Calculated properties

Task: estimate the revPBE result for CsMnBr3 (space group P63/mmc) (remark: in its own antiferromagnetic order).
Answer: magnetic moment per formula unit 0.00 μB

Q: What does PBE+U give for V3FeMnO10 (space group C2/m, no. 12)?
A: The magnetic moment per formula unit is 0.00 μB.

Q: What does r2SCAN give for Au4Y3Si4 (space group Immm, no. 71)?
A: The magnetic moment is 0.00 μB per formula unit.

Q: What does r2SCAN give for SrCaS2 (space group Pmmn)?
A: The total spin moment is 0.00 μB/formula unit.

Task: estimate the r2SCAN+rVV10 result for stannite-type CuMn2InSe4 (space group I-42m).
Answer: total spin moment 0.00 μB per formula unit

Q: What does optB86b-vdW give for Mg2ZnTe3 (space group Cc)?
A: The magnetic moment per formula unit is 0.00 μB.

Q: What does rVV10 give for WVNbTaTe8 (space group Cm, no. 8) (remark: another spin order may be lower)?
A: The net magnetic moment is 1.62 μB per formula unit.

Q: What does PBEsol give for MnCu4Se4 (space group I-42m, no. 121)?
A: The net magnetic moment is 3.00 μB/formula unit.

Q: What does AM05 give for Pd4CoNiIn6 (space group I4/mmm) (remark: another spin order may be lower)?
A: The magnetic moment per formula unit is 0.82 μB.

Q: What does r2SCAN+rVV10 give for CoPb15Te24 (space group P1, no. 1)?
A: The magnetic moment is 0.00 μB per formula unit.

Task: estimate the r2SCAN result for Al36CN36 (space group Cm, no. 8) (remark: the magnetic order is undecided).
Answer: total magnetic moment per formula unit 2.00 μB

Task: estimate the r2SCAN result for IrTlLiF6 (space group C2/c, no. 15).
Answer: total magnetic moment 0.00 μB per formula unit

Q: What does rev-vdW-DF2 give for Al2TeSe2 (space group I4_1md, no. 109)?
A: The total spin moment is 0.00 μB/formula unit.

Task: estimate the r2SCAN result for Mo3W3K2Se6 (space group Pm, no. 6).
Answer: net magnetic moment 0.00 μB per formula unit

Task: estimate the PBEsol result for Cr2SrO5 (space group P2_1/m, no. 11).
Answer: total magnetic moment 0.02 μB/formula unit

Task: estimate the r2SCAN result for HfSF (space group P213) (remark: the magnetic order is undecided).
Answer: magnetic moment 1.00 μB/formula unit